First-principles data

Calculations on W3MoTe6Se2 (P-6m2) with hybrid DFT (HSE06) yield a computed lowest direct bandgap of 0.63 eV, a computed band gap with SOC of 0.29 eV and a computed direct band gap with SOC of 0.29 eV.

With hybrid DFT (HSE06), we obtain for KTlPb2Cl8 (P2/m) a computed lowest direct bandgap of 2.46 eV, a computed band gap with SOC of 2.26 eV and a computed direct band gap with SOC of 2.40 eV.

With hybrid DFT (HSE06), we obtain for Rb2CdThSe4 (P2/m) a computed lowest direct bandgap of 2.58 eV, a computed band gap with SOC of 2.33 eV and a computed direct band gap with SOC of 2.57 eV.

Calculations on KMgP (P4/nmm) with hybrid DFT (HSE06) yield a computed lowest direct bandgap of 2.54 eV, a density of 2.09 g/cm³ and an energy relative to the most stable decomposition products of -164 meV atom⁻¹.

Calculations on ZrSe2S (P21/m) with r2SCAN+rVV10 yield a computed lowest direct bandgap of 0.94 eV.

With hybrid DFT (HSE06), we obtain for La3(SeO3)4F (P63mc) a computed lowest direct bandgap of 5.79 eV and a computed band gap with SOC of 5.66 eV.

With hybrid DFT (HSE06), we obtain for Th3Sb2N2 (C2/m) a computed lowest direct bandgap of 0.72 eV, a computed band gap with SOC of 0.08 eV and a computed direct band gap with SOC of 0.49 eV.

Calculations on K2LiCrBr6 (P-3m1) with hybrid DFT (HSE06) yield a computed lowest direct bandgap of 3.11 eV.

Calculations on tristrontium aluminate (I4/mmm) with hybrid DFT (HSE06) yield a computed lowest direct bandgap of 3.87 eV. Measurements on Sr3Al2O6 (Pa-3) find a band gap of 6.3 eV.

With hybrid DFT (HSE06), we obtain for Ag5HgSbO6 (P-31c) a computed lowest direct bandgap of 0.67 eV, a computed band gap with SOC of 0.64 eV and a computed direct band gap with SOC of 0.64 eV.

Calculations on RbNa(SH)2 (I4/m) with DFT (r2SCAN) yield a computed lowest direct bandgap of 4.00 eV.

Calculations on Cs4H2IBr (P2/m) with hybrid DFT (HSE06) yield a computed lowest direct bandgap of 4.00 eV, a computed band gap with SOC of 3.93 eV and a computed direct band gap with SOC of 3.99 eV.

With hybrid DFT (HSE06), we obtain for aluminum fluoride oxide (Pnma) a computed lowest direct bandgap of 7.75 eV and a computed band gap with SOC of 7.46 eV.

Calculations on Rb2ThI4Br2 (C2/m) with hybrid DFT (HSE06) yield a computed lowest direct bandgap of 3.99 eV, a computed band gap with SOC of 3.86 eV and a computed direct band gap with SOC of 3.86 eV.

Calculations on LaFePoO6 (P-31c) with hybrid DFT (HSE06) yield a computed lowest direct bandgap of 2.86 eV and a computed band gap with SOC of 2.76 eV.

With hybrid DFT (HSE06), we obtain for Li2ScNpF8 (C2) a computed lowest direct bandgap of 3.55 eV.

With hybrid DFT (HSE06), we obtain for Cs3Ge2Br7 (I4/mmm) a computed lowest direct bandgap of 1.44 eV and a computed band gap with SOC of 1.37 eV.

With hybrid DFT (HSE06), we obtain for RbNa2PdO2 (Pnnm) a computed lowest direct bandgap of 1.88 eV.

With hybrid DFT (HSE06), we obtain for RbCaTiF6 (Imma) a computed lowest direct bandgap of 3.29 eV.

Calculations on PoSe2 (Pbca) with HSE06+D3 yield a computed lowest direct bandgap of 1.40 eV, a density of 6.71 g/cm³ and an energy relative to the most stable decomposition products of 155 meV atom⁻¹.

With hybrid DFT (HSE06), we obtain for BaLu2S4 (Pnma) a computed lowest direct bandgap of 2.59 eV and a computed band gap with SOC of 2.57 eV.

With hybrid DFT (HSE06), we obtain for Ni2FeSbO6 (R3) a computed lowest direct bandgap of 3.30 eV and a computed band gap with SOC of 3.24 eV.

With hybrid DFT (HSE06), we obtain for C10H22N2O4Zn (C2/c) a computed lowest direct bandgap of 6.74 eV and a computed band gap with SOC of 6.71 eV.

Calculations on LiAlP4O12 (Pbcn) with hybrid DFT (HSE06) yield a computed lowest direct bandgap of 7.91 eV and a computed band gap with SOC of 7.91 eV.